crystal	space group	theory	result
TlAtBr₂	R3̄m, rhombohedral	r²SCAN+rVV10	centre of gravity of the occupied Br 4p states with respect to the top of the valence band -2.50 eV
UCaK₂Te₄	P2/m, monoclinic	r²SCAN+rVV10	centre of gravity of the occupied Te 5s states with respect to the top of the valence band -10.16 eV; occupation n_5p per Te atom 4.9; centre of gravity of the occupied Te 5p states with respect to the top of the valence band -1.73 eV
Na2MnZr2Te6	C2/m	r²SCAN+rVV10	centre of gravity of the occupied Te 5p states with respect to the top of the valence band -2.47 eV
RuHgTlCl₆	C2, monoclinic	r²SCAN+rVV10	centre of gravity of the occupied Ru 4d states with respect to the top of the valence band -2.53 eV; occupation n_3p per Cl atom 5.4; centre of gravity of the occupied Cl 3p states with respect to the top of the valence band -3.41 eV
ZnCu₂SiSe₂S₂	C2, monoclinic	r²SCAN	centre of gravity of the occupied Se 4p states with respect to the top of the valence band -3.83 eV; occupation n_3p per S atom 4.9; centre of gravity of the occupied S 3p states with respect to the top of the valence band -4.52 eV
InAg₅Cl₁₂	P1̄, triclinic	r²SCAN+rVV10	centre of gravity of the occupied Cl 3p states with respect to the top of the valence band -2.71 eV
CsLaS2	R-3m	r²SCAN+rVV10	centre of gravity of the occupied S 3p states with respect to the top of the valence band -0.88 eV
Cu₃BiSe₃	R3̄, rhombohedral	r²SCAN	centre of gravity of the occupied Se 4p states with respect to the top of the valence band -3.57 eV
PuAg₂SrCl₈	P1̄, triclinic	r²SCAN+U	centre of gravity of the occupied Cl 3p states with respect to the top of the valence band -2.59 eV
BaLaAgSe3	Cmcm	r²SCAN+rVV10	centre of gravity of the occupied La 4f states with respect to the top of the valence band -1.05 eV; occupation n_4p per Se atom 5.0; centre of gravity of the occupied Se 4p states with respect to the top of the valence band -1.83 eV
K2NpI2Cl4	I4/mmm	r²SCAN+U	centre of gravity of the occupied I 5p states with respect to the top of the valence band -0.71 eV; occupation n_3p per Cl atom 5.4; centre of gravity of the occupied Cl 3p states with respect to the top of the valence band -1.80 eV
NbAg₂RbSe₄	Ama2, orthorhombic	r²SCAN+rVV10	centre of gravity of the occupied Se 4p states with respect to the top of the valence band -2.47 eV